* trigonal Cl6NaPbY (P-31c): hybrid DFT (HSE06) theoretical minimum direct band gap 5.18 eV, theoretical Eg (with SOC) 4.15 eV, theoretical minimum vertical band gap in the presence of SOC 4.24 eV
* cubic CrH6Sc2 (Fm-3m): hybrid DFT (HSE06) theoretical minimum direct band gap 1.49 eV, theoretical Eg (with SOC) 1.43 eV
* monoclinic As2P (C2/m): hybrid DFT (HSE06) theoretical minimum direct band gap 1.60 eV, theoretical Eg (with SOC) 1.47 eV
* trigonal Mo2S3Se (P3m1): hybrid DFT (HSE06) theoretical minimum direct band gap 1.62 eV
* trigonal Al2EuO8Si2 (P-3): hybrid DFT (HSE06) theoretical minimum direct band gap 2.99 eV
* trigonal KNaTeO3·3H2O (P31c): hybrid DFT (HSE06) theoretical minimum direct band gap 5.48 eV, theoretical Eg (with SOC) 5.43 eV, theoretical minimum vertical band gap in the presence of SOC 5.45 eV
* monoclinic AuBi2Rb3 (C2/c): r2SCAN+rVV10 theoretical minimum direct band gap 0.94 eV, theoretical Eg (with SOC) 0.51 eV
* cubic Ir6La4O19 (I23): DFT (r2SCAN) theoretical minimum direct band gap 0.26 eV